crystal	space group	case	experiment	method	remark	result
Y4BBr6	Pbam	-	-	r2SCAN+rVV10	-	shortest Y–B bond length 2.54 Å; shortest Y–Br bond length 2.87 Å
omega-Zr(0001) slab	P6/mmm, No. 191	terminated by Zr over 2 Zr and, on the other side, terminated by 2 Zr over Zr	Zr (α (hcp), P63/mmc): mean surface energy 1.9 J/m²	r2SCAN	-	surface energy averaged over both terminations 1.94 J/m^2; azimuthally averaged mean surface stress (tensile > 0) 1.3 N/m
monoclinic Eu2HfZrP4	P2/m, No. 10	-	-	r2SCAN	not the ground state	lowest optical phonon frequency at Γ (imaginary shown as negative) 92.73 cm^-1
monoclinic VFe5Rh6	P2/m, No. 10	-	-	r2SCAN	-	net magnetization 1.6 μB per atom